CoInSc2 (P4/mmm, #123), -0.5% biaxial strain in the (100) plane by r2SCAN -> total magnetic moment per atom 0.2 μB/atom
BaCaTe4 (P4/nbm), As on Te's site, in the growth that favours it most by r2SCAN+rVV10 with HSE06 band edges -> formation energy at the VBM for charge state 0 1.19 eV, formation energy at the VBM for charge state -1 1.22 eV
Al3PtTi2 (R-3m, #166) by HSE06 -> E_f -0.7 eV atom⁻¹
CdPb3S2Se2 (R-3m, #166), (11-20)-oriented surface, 10.4 Å film by HSE06 -> E_vac − E_VBM 5.1 eV
YBi5 (Cmmm) by r2SCAN+rVV10 -> Drude plasma energy ħΩ_p 6.08 eV, root mean square (RMS) electron velocity on the Fermi surface 8.61 ×10⁵ m/s, electrical resistivity times electron MFP 12.5 ×10⁻¹⁶ Ω m², plasma frequency along the direction where it is lowest 4.15 eV, ħω_p (max) 7.17 eV, best-axis ρλ 9.51 ×10⁻¹⁶ Ω m²
Al5Co2Ni2Pt (P2/m, #10) by r2SCAN -> D(E) averaged from about 0.2 eV below to about 0.2 eV above EF 0.522 states/eV per atom
Ag2BeS4Si (I-4, #82), antisite S on the Si sublattice by HSE06 -> transition level ε(1−/2−) measured from the VBM 1.82 eV, transition level ε(1−/2−) measured down from the CBM 1.56 eV, transition level ε(2−/4−) measured from the VBM 2.85 eV, transition level ε(2−/4−) measured down from the CBM 0.53 eV
Cu4NiRh (P4/mmm, #123) by r2SCAN -> bare intraband plasma frequency ħω_p 6.05 eV, lowest principal unscreened plasma frequency 5.24 eV, plasmonic figure of merit −ε′/ε″ at 633 nm 0.59, αs (opaque sample) 30 %, T_lum (film thickness 10 nm) 24 %, width of the hyperbolic frequency range 0.00 eV
O6Si2Zr (C2/c, #15), Si monovacancy by r2SCAN with HSE06 band edges (remark: further charges may be stable) -> transition level ε(0/2−) measured from the VBM 2.69 eV, transition level ε(0/2−) measured down from the CBM 4.09 eV, transition level ε(2−/4−) measured from the VBM 4.54 eV, transition level ε(2−/4−) measured down from the CBM 2.24 eV
CoSc4Zr (P4/mmm, #123) by r2SCAN+SOC -> orbital magnetic moment of zirconium with spins along c -0.003 μ_B, orbital magnetic moment of cobalt with spins along c 0.043 μ_B, orbital moment of Zr for a-axis magnetisation 0.001 μ_B, orbital moment of Co for a-axis magnetisation 0.045 μ_B
PdPt15Zn4 (P4/mmm, #123) by r2SCAN -> bare intraband plasma frequency ħω_p 5.04 eV, lowest principal unscreened plasma frequency 4.62 eV, plasmonic figure of merit −ε′/ε″ at 633 nm 0.64, αs (opaque sample) 28 %, T_lum (film thickness 10 nm) 20 %, width of the hyperbolic frequency range 0.00 eV
CoGa3Sn2Y3 (P-62m, #189) by r2SCAN -> principal EFG component Vzz at the Ga site -9.03 ×10²¹ V/m², EFG asymmetry parameter η at the Ga site 0.31, abs(CQ) for Ga 37.3 MHz, highest zero-field quadrupole resonance frequency of the Ga nuclei 19.0 MHz, principal EFG component Vzz at the Sn site -17.1 ×10²¹ V/m², EFG asymmetry parameter η at the Sn site 0.00
Ag3In8Y3 (Immm, #71) by r2SCAN -> worst-axis ρ0λ 33.8 ×10⁻¹⁶ Ω m²
F4HgRb2 (I4/mmm, #139) by r2SCAN -> principal EFG component Vzz at the Rb site -3.08 ×10²¹ V/m², EFG asymmetry parameter η at the Rb site 0.00, abs(CQ) for Rb 9.96 MHz, highest zero-field quadrupole resonance frequency of the Rb nuclei 4.98 MHz
Sr3Au2 (R-3) by r2SCAN -> interband part of Im ε(ω) at a photon energy of 3 eV 1.6, interband part of Im ε(ω) at a photon energy of 5 eV 4.3
HfNbPt2S8 (C2/m, #12) by HSE12 -> computed VBM–CBM gap 0.0 eV
Ag2CuO6Se2 (C2/m, #12) by r2SCAN+U+rVV10 -> Curie–Weiss θ 14 K
MnIr2Ge (Fm-3m) by PBEsol+DMFT -> largest persistent d-electron local moment in the paramagnet 3.810 μ_B, largest unscreened (instantaneous) d-shell local moment 3.927 μ_B
GeSe6SiZn2 (R3, #146), +1.5% uniaxial strain along [0001], other dimensions held by r2SCAN+D3(BJ) -> strain-induced change in total energy 0.546 meV/atom, uniaxial stress (+ tensile, − compressive) 0.516 GPa
PtS8Sn3 (R-3m, #166) by HSE06 -> computed VBM–CBM gap 1.9 eV
alpha-BeI2, hole-type charge carriers by r2SCAN+SOC -> 300 K Seebeck coefficient when doped to 1e+18 carriers per cubic centimeter 487 μV K⁻¹, 300 K Seebeck coefficient when doped to 1e+19 carriers per cubic centimeter 294 μV K⁻¹, 300 K Seebeck coefficient when doped to 1e+20 carriers per cubic centimeter 139 μV K⁻¹, 300 K Seebeck coefficient when doped to 1e+21 carriers per cubic centimeter 72 μV K⁻¹
Co2Ge (Fmmm, #69) by r2SCAN -> mass per unit volume 8.62 g cm⁻³, cohesive energy (E_coh) 4.21 eV atom⁻¹, total density of states (TDOS) at EF 0.304 per eV per atom; vs experiment: Co2Ge (hexagonal, P63/mmc): density 8.91 g/cm³
Cu12GeS12Si5Te12Zn6 (C2, #5) by r2SCANh -> computed VBM–CBM gap 1.5 eV
Cd5PbS3Te3 (P1, #1) by PET-OMAD-S (machine-learned potential) -> E_f -0.4 eV atom⁻¹